DFT results

* Ruddlesden-Popper Ba2SnO4 (I4/mmm): rigid-ion Morse (force field) cell volume (Z = 2) 229.1 Å³
* SnGe2SiO8 (P2): SevenNet-0 (machine-learned potential) volume of the unit cell 117.2 Å³, number of formula units Z 1, volume per atom 9.770 Å³
* ScTiCN (R3m): DFT-PBE unit cell volume (hexagonal axes, 12 atoms) 130.8 Å³
* SiGe2C (P3m1): r2SCAN+rVV10 unit-cell volume (4 atoms) 68.61 Å³, volume per atom 17.15 Å³